Simulation summary

Formula & Space group & Case & Theory & Cell volume per atom [Å3/atom] \\
\hline
Ga2Al3As3Sb2 & Imm2 & +3% biaxial strain in the (001) plane & PBEsol & 25.9 \\
CaMgSe$_2$ & P4/mmm, #123 & - & PBEsol & 23.0 \\
W$_2$(PO$_4$)$_3$ & P2$_1$/c, #14 & - & r²SCAN+U & 13.2 \\
Bi$_2$Cu$_2$O$_2$TeS & P4mm, #99 & - & r²SCAN & 17.9 \\